DFT (r2SCAN) run on U2PdS4 [Fdd2] (remark: doubtful: the cell isn't fully relaxed) finished: largest atomic spin magnetic moment = 2.126 Bohr magnetons
r2SCAN+rVV10 shifted to the HSE06 gap run on Cs7Cd3Br13 [I4/mcm] finished: refractive index in the long-wavelength limit = 1.76, high-frequency relative permittivity = 3.10, real refractive index (589 nm) = 1.80, Δn(λ → ∞) = 0.019, refractive-index anisotropy at 589 nm = 0.021, Abbe coefficient = 29